First-principles data

cesium aluminum fluoride Cs3Al2F9 (P63/mmc)
functional: r²SCAN+SOC
valence spin splitting: 0.00 meV
valence spin splitting coefficient α: 0.00 eV Å
conduction spin splitting: 0.00 meV
conduction spin splitting coefficient α: 0.00 eV Å

PrIrPt intermetallic (Imma), -1% uniaxial strain along [100]
functional: GGA-PBEsol
magnetic moment: 0.7 μB/atom

Fe2Pd6Ag intermetallic (C2/m)
functional: r²SCAN
elastic constant (C44): 82.6 GPa
elastic constant (C55): 52.0 GPa
elastic constant (C66): 64.8 GPa
elastic constant (C15): 28.2 GPa
elastic constant (C25): 3.1 GPa
elastic constant (C35): -27.2 GPa

thallium neodymium telluride TlNdTe2 (R-3m)
functional: r²SCAN+rVV10
bulk over shear modulus: 1.67
longitudinal sound speed: 2.96 km/s
transverse sound speed: 1.71 km/s
mean sound speed: 1.90 km/s
Debye temperature: 172 K
minimum lattice thermal conductivity: 0.33 W/(m K)

Ti4SbAsN2 (P-6m2)
functional: r²SCAN
quadrupole coupling size (As): 71.7 MHz
highest NQR line (As): 35.9 MHz
field gradient Vzz (N): -0.40 ×10²¹ V/m²
field gradient's asymmetry (N): 0.00
quadrupole coupling size (N): 0.198 MHz
highest NQR line (N): 0.148 MHz

Zr5Pt intermetallic (Cmmm)
functional: r²SCAN
nearest neighbours (Zr–Pt): 2.86 Å
nearest neighbours (Zr–Zr): 3.02 Å

H-type lanthanum disilicate
functional: r²SCAN
energy above hull: 17 meV/atom
cohesive energy: 6.84 eV/atom
density: 4.97 g/cm³
observed: La2Si2O7 (monoclinic, P21/c): density 4.85 g/cm³

K2Fe(SO4)F3 (Pbcn)
functional: r²SCAN+U shifted to the HSE06 gap
refractive index at 589 nm (along a): 1.56
refractive index at 589 nm (along b): 1.59
refractive index at 589 nm (along c): 1.55

Ba4Ge3S9Cl2 (P63)
functional: r²SCAN+rVV10 shifted to the HSE06 gap
onset of direct absorption at 1 per μm: 3.86 eV
computed onset above band gap: 0.08 eV
onset of direct absorption at 10 per μm: 4.16 eV
direct absorption at 589 nm: 0.00 per μm
efficiency of an ideal solar cell 0.5 μm thick by direct absorption: 0.2 %

Sr4OI6 (P63mc)
functional: r²SCAN+rVV10
electrons per atom (filled shells, O 2p): 5.4
band centre from the valence band top (filled shells, O 2p): -1.19 eV
electrons per atom (filled shells, I 5p): 5.7
band centre from the valence band top (filled shells, I 5p): -1.48 eV

magnesium lanthanum arsenide Mg2LaAs2 (P-3m1)
functional: PET-OMat-S (machine-learned potential)
remark: without LO-TO splitting
highest zone-center phonon: 265 cm-1

MgTiN2 (Pnma)
functional: r²SCAN
formation energy: -1.5 eV/atom

gallium arsenide, Ba substitutional on Ga, in the growth that favours it most
functional: r²SCAN with HSE06 band edges
formation energy with Fermi level at valence band top (charge +1): 3.29 eV
formation energy with Fermi level at valence band top (charge 0): 3.57 eV
formation energy with Fermi level at valence band top (charge -1): 4.19 eV

ordered Ta0.5Nb0.5PdB (Amm2)
functional: r²SCAN
interband ε2 (0.5 eV): 37
interband ε2 (0.75 eV): 31
interband ε2 (1 eV): 29
interband ε2 (1.25 eV): 26
interband ε2 (1.5 eV): 25
interband ε2 (2 eV): 24

ordered Hf0.25Zr0.25Ti0.5N (P4/mmm), Ge substitutional on Ti, 1 in 8
functional: GGA-PBEsol
substitution energy: 5.1 eV

francium ruthenium chloride FrRuCl6 (R-3m)
functional: r²SCAN+rVV10
sizes of spin moments (with spin-orbit coupling, Ru): 1.78 μB

niobium selenide Nb5Se4 (I4/m), (310) face, Se termination above Nb, Se and Nb
functional: r²SCAN
surface energy: 0.7 J/m2

lanthanum scandium rhodium phosphide La2ScRh4P3 (P-4m2)
functional: r²SCAN
states at the Fermi level per eV per atom of its element (La 5d): 0.71
states at the Fermi level per eV per atom of its element (La 4f): 0.093
states at the Fermi level per eV per atom of its element (Sc 3d): 0.69
states at the Fermi level per eV per atom of its element (Rh 4d): 0.56
states at the Fermi level per eV per atom of its element (P 3p): 0.30

Co2FeAl(110) contact to cubic CdS(110)
functional: r²SCAN+rVV10 with HSE06 band edges
remark: this method failed a lab check: a barrier's change between two metals on one substrate
electron barrier: -0.174 eV
hole barrier: 2.28 eV

CaPtBi intermetallic (P63mc)
functional: r²SCAN
field gradient Vzz (Ca): 1.43 ×10²¹ V/m²
field gradient's asymmetry (Ca): 0.00
quadrupole coupling size (Ca): 1.41 MHz
highest NQR line (Ca): 0.303 MHz
field gradient Vzz (Bi): 27.0 ×10²¹ V/m²
field gradient's asymmetry (Bi): 0.00

Co7Sb2O12 (C2)
functional: r²SCAN+U
gap slope with pressure: 7.3 meV/GPa
computed gap slope with log volume: -1.15 eV
computed least direct gap slope with log volume: -0.74 eV
log moment slope with log volume: 0.11
hydrostatic bulk modulus: 158 GPa

lithium strontium nitride Li4SrN2 (I41/amd)
functional: r²SCAN
magnetic moment: 0.0 μB/atom

germanium monosulfide (Cmcm)
functional: rev-vdW-DF2
density: 4.31 g/cm³
energy above competing phases: 43 meV/atom
observed: GeS (amorphous): density 3.31 g/cm³

ordered Cd0.75Zn0.25O (Pmn21)
functional: r²SCAN
formation energy: -1.3 eV/atom

C6H6N2OS2 (P21), at 1 GPa
functional: r²SCAN+D3(BJ)
remark: without LO-TO splitting
highest zone-center phonon: 3532 cm-1

La4Zn3 (R-3m)
functional: r²SCAN
nearest neighbours (La–Zn): 3.16 Å

Ti4B2PSe (P-6m2)
functional: GGA-PBEsol
remark: without LO-TO splitting
highest zone-center phonon: 581 cm-1

Sn(100) on TaN-ended TaN(10−11) (tungsten carbide structure)
functional: r²SCAN+rVV10
work of separation: 2.01 J/m²
work of adhesion (at most twice the metal's surface energy): 1.19 J/m²
contact angle: 0 degrees
spacing: 2.25 Å

BaSr5S6 (C2/m), holes
functional: HSE06+SOC
highest power factor over relaxation time (with a coefficient of at least 100 microvolt per K, 300 K): 9.5 ×10¹⁰ W/(m K² s)

M-type terbium tantalate, at 600 K
functional: r²SCAN
lattice thermal conductivity within one 100 nm grain (a): 3.0 W/(m K)
lattice thermal conductivity within one 100 nm grain (b): 2.0 W/(m K)
lattice thermal conductivity within one 100 nm grain (c): 3.0 W/(m K)

C5H4N2O5Pb (P21/c)
functional: r²SCAN+rVV10 shifted to the HSE06 gap
refractive index at 589 nm (at 10° from c): 1.67
refractive index at 589 nm (nearly perpendicular to the bc plane): 1.97
refractive index at 589 nm (along b): 1.97

Ti3SBr6Cl (P3m1)
functional: r²SCAN+U+rVV10
hole mass (in the ab plane): 11 m_e